Calculated properties

When NbTeSe4 (C2/c) is calculated with HSE06, the calculated band gap is 0.00 eV.

We ran HSE06 on C22H24O2 (P-1) and found that its calculated band gap is 3.30 eV.

We ran HSE06 on Pb2AgBr5 (C2/c) (at 1.5 GPa) and found that its calculated band gap is 3.02 eV.

We ran HSE06 on AgC4PN4F2 (Pbcm) and found that its calculated band gap is 5.39 eV.

When dysprosium gallium garnet (Dy3Ga5O12) is calculated with PBE0 (remark: 4f levels left out), the calculated band gap is 6.01 eV.

When C16H18Br2N2Zn (P2_1/m) is calculated with HSE06, the calculated band gap is 2.69 eV.

We ran HSE06 on Be2CdK2S4 (C2/m) and found that its calculated band gap is 3.36 eV.

We ran HSE06 on Ru2Mo3V4 (P-3m1) and found that its calculated band gap is 0.00 eV.

We ran PBEsol on MgGeP2 (I-42d) and found that its calculated band gap is 1.29 eV. In experiments on MgGeP2 (sphalerite, F-43m), the band gap is 2.0 eV.

When Na2KPO4 (I-42m) is calculated with HSE06, the calculated band gap is 6.16 eV.

We ran r2SCAN on KLaC2O6 (C2/c) and found that its calculated band gap is 4.93 eV.

We ran mBEEF on InLu3C (Pm-3m) and found that its calculated band gap is 0.00 eV.